| Formula | Symmetry | System | Theory | Heat of solution of Cu [eV] | Heat of solution of Cu at saturation [eV] | Change of volume by one atom of Cu [Å³] | Excess of the heat at saturation over that from the element [eV] |
|---|---|---|---|---|---|---|---|
| CrW₂N₃ | Cmcm, orthorhombic | Cu in dilute solid solution | r²SCAN | 0.06 | 0.06 | -0.5 | 0.00 |
| TaW₄ | I4/m, tetragonal | Cu in dilute solid solution | GGA-PBEsol | 1.87 | 1.87 | -2.6 | 0.00 |